DFT results

According to r2SCAN meta-GGA, Li$_3$Tb$_2$YSe$_6$ (No. 12) has a density-of-states mass of conduction electrons of 1.2 m0, an effective density of states at the conduction band edge at room temperature of 3.1e+19 cm⁻³, a gap to the next-higher conduction band of 0.55 eV, a valence-band hole effective mass of 0.77 m0, a m*$_{DOS}$,h of 2.1 m0 and a hole effective density of states (Nv) at room temperature of 7.5e+19 cm⁻³.
According to DFT (PBEsol), Y4AsBiSb2 (Cmmm) has a lowest zone-center optical phonon frequency (negative if imaginary) of 63.91 cm-1.
According to r2SCAN+rVV10, C$_9$H$_{13}$ClN$_2$O$_6$ (No. 4) has a 2p orbital population per C atom (occupied states) of 2.6, a C 2p-band center vs. VBM (occupied states) of -4.38 eV, a 1s orbital population per H atom (occupied states) of 0.5, a H 1s-band center vs. VBM (occupied states) of -5.72 eV, a 2p orbital population per O atom (occupied states) of 4.6 and an O 2p-band center vs. VBM (occupied states) of -3.28 eV.
According to r2SCAN+rVV10 shifted to the HSE06 gap, Tl$_2$CuPaSe$_4$ (No. 10) has a long-wavelength refractive index of 3.44, an optical dielectric constant of 11.8, an optical constant n at 589 nm of 3.35, an optical birefringence (λ → ∞) of 0.438, a Δn(589 nm) of 0.414 and a direct absorption onset at α = 1 μm⁻¹ of 0.87 eV.
At the HSE06 hybrid DFT level, In2Ga3P4Sb (Cm) (+1.2% uniaxial strain along [010]) shows a theoretical minimum direct band gap of 1.484 eV.
At the r2SCAN meta-GGA level, Sr$_3$Ir$_2$As$_4$ (No. 12) shows an average Sr Bader charge of 1.40 e, an average Ir Bader charge of -0.67 e and an average As Bader charge of -0.72 e.
At the vdW-DF3-opt2 level, KBa$_2$ReO$_6$ (No. 225) shows a theoretical band-gap energy of 1.93 eV.
At the HSE06 hybrid DFT level, Ga$_2$S$_2$Te (No. 109) (uniaxial strain ε = -3% along [100]) shows a theoretical band-gap energy of 2.93 eV.
At the r2SCAN meta-GGA level, N at the O position ($\mathrm{N_{O}}$) (site 4 of 7) in Mg$_4$Zn$_3$O$_7$ (No. 44) (14.3% N doping) (remark: doubtful: the moment doesn't fit the electron count, so bands are partly filled on this k-mesh) shows a M$_{tot}$ per cell of 0.852 μ_B and a maximum local spin moment of 0.559 μ_B.
According to r2SCAN meta-GGA, a neutral Mo antisite on the Ti site ($\mathrm{Mo_{Ti}}$) in TiNbMo$_2$ (No. 225) (32-atom simulation cell) has an average nearest-neighbor outward relaxation at the defect site of -0.031 Å and a largest displacement of a host atom of 0.031 Å.
According to HSE06 hybrid DFT, Zn$_2$HfGeO$_6$ (No. 12) has an atomic volume of 12.4 Å^3/atom.
At the r2SCAN meta-GGA level, Au$_2$HgSnTeSe$_3$ (No. 8) shows a DOS within ~0.2 eV of E$_F$ of 0.064 states/eV per atom.
At the r2SCAN+rVV10 with HSE06 band edges level, H in an interstitial position ($\mathrm{H_{i}}$) in Hg$_2$GeO$_4$ (No. 70) shows a (1+/0) defect level below the bottom of the conduction band of 0.04 eV.
At the HSE06 hybrid DFT level, Sr$_2$FeSbO$_6$ (No. 225) shows a highest Fe on-site moment magnitude within atom-centered spheres of 4.04 μ_B.
At the SOGGA level, B2 AuMg (ε$_{biax}$ = +0.75% in the (001) plane) shows a lowest zone-center optical phonon frequency (negative if imaginary) of 211.7 cm-1.
According to r2SCAN+rVV10, NbAsO$_4$ (No. 2) has a single-crystal elastic constant C44 of 20.3 GPa, a single-crystal elastic constant C55 of 13.1 GPa, a single-crystal elastic constant C66 of 74.6 GPa, a single-crystal elastic constant C14 of 4.2 GPa, a single-crystal elastic constant C15 of -1.2 GPa and a single-crystal elastic constant C16 of 17.6 GPa.
At the r2SCAN with HSE06 band edges level, Cr at the Al position ($\mathrm{Cr_{Al}}$) in Al$_4$GeO$_8$ (No. 12) (on the 4i (0.46, 0, 0.29) site) shows a photoluminescence linewidth at room temperature for recombination of a conduction-band electron with the defect in charge state +1 of 0.86 eV.
At the HSE06 hybrid DFT level, AgBiBr$_4$ (No. 10) shows a theoretical band-gap energy of 2.42 eV.
At the r2SCAN meta-GGA level, Sm (No. 225) shows a single-crystal elastic constant C11 of 49.5 GPa, a single-crystal elastic constant C12 of 29.3 GPa and a single-crystal elastic constant C44 of 28.4 GPa.
According to r2SCAN + SOC, Rh$_3$InPbS$_2$ (No. 166) (remark: The undoped crystal's own electrons and holes change the coefficient by 10 μV/K or more up to 10²¹ per cm³ at 300 K, up to 10²¹ at 600 K and up to 10²¹ at 900 K, and the second set's often at heavier doping and lower temperature too. Those values, of which some even have their sign reversed, hang on the overlap, and on giving electrons and holes the same relaxation time. r2SCAN can close a real gap. HSE06 gives these bands no gap) has an intrinsic σ/τ at room temperature of 70 ×10¹⁸ per Ω m s, an intrinsic σ/τ at 600 K of 74 ×10¹⁸ per Ω m s and an intrinsic σ/τ at 900 K of 80 ×10¹⁸ per Ω m s.
At the r2SCAN meta-GGA level, Cs$_3$SbO (No. 115) shows a net spin moment of 0.00 Bohr magnetons per atom.
At the vdW-DF-C09 level, PdSn$_4$ (No. 68) (uniaxial strain ε = +3% along [100]) shows a DOS within ~0.2 eV of E$_F$ of 0.396 states/eV per atom and a uniaxial stress (tension positive) of 1.946 GPa.
According to r2SCAN + SOC, mobile electrons in rhombohedral LaAlO$_3$ has a Seebeck coefficient α for a doping density of 1e+18/cm³ at 600 K of -605 uV/K, a Seebeck coefficient α for a doping density of 1e+19/cm³ at 600 K of -408 uV/K, a Seebeck coefficient α for a doping density of 1e+20/cm³ at 600 K of -217 uV/K and a Seebeck coefficient α for a doping density of 1e+21/cm³ at 600 K of -70 uV/K.
According to r2SCAN meta-GGA, diffusion of the $\mathrm{Al_{Zn}}$-$\mathrm{V_{Zn}}$ complex in wurtzite ZnO (q = -1) (remark: this method missed its lab check) has a barrier height for (0 0 1) in-plane migration of 1.81 eV.
At the HSE06 hybrid DFT level, LiCoF$_6$ (No. 2) shows a highest Co on-site moment magnitude within atom-centered spheres of 1.65 μ_B.
At the r2SCAN+rVV10 level, a P$\bar{3}$m1 ZrTe$_2$ (0001)/Pm$\bar{3}$m CsPbCl$_3$ (100) junction (remark: this method failed a lab check: work of separation) shows a W$_{sep}$ of 0.255 J/m2.
According to r2SCAN+rVV10, amorphous Ge12Se64Te24 (remark: a learned potential made the glass) has a density of 4.687 g/cc, an elastic modulus of 15.720 GPa, a mean number of nearest neighbours of 2.287, an average bond length d$_{avg}$ of 2.473 Å and a formation energy of -0.008 eV per atom.
At the phonons alone in r2SCAN, at 300 K level, ErNi2P2 (I4/mmm) shows a mean free path of conduction electrons at room temperature with the r2SCAN meta-GGA of 9.9 nm.
At the r2SCAN meta-GGA level, SrLaIn (No. 156) shows an atomic volume of 35.5 Å^3/atom.
According to r2SCAN meta-GGA, Ba$_2$MgRe$_2$N$_6$ (No. 166) has a 5p orbital population per Ba atom (occupied states) of 6.0, a Ba 5p-band center vs. VBM (occupied states) of -12.36 eV, a 5d orbital population per Re atom (occupied states) of 4.6, a Re 5d-band center vs. VBM (occupied states) of -3.94 eV, a 2p orbital population per N atom (occupied states) of 4.2 and a N 2p-band center vs. VBM (occupied states) of -2.39 eV.
According to r2SCAN meta-GGA, La$_2$Au$_2$Sn (No. 127) has a 5s orbital population per Sn atom (occupied states) of 1.5, an occupied Sn 5s band center relative to the Fermi level of -7.22 eV, a 5p orbital population per Sn atom (occupied states) of 2.9 and an occupied Sn 5p band center relative to the Fermi level of -2.12 eV.
At the r2SCAN meta-GGA level, amorphous tantalum-niobium-palladium-boron (62 at.% Ta, 23 at.% Nb, 7 at.% Pd and 8 at.% B) (remark: a learned potential made the glass) shows a c$_v$ (harmonic, 500 K) of 0.171 J/(g K) and a c$_v$ (harmonic, 600 K) of 0.173 J/(g K).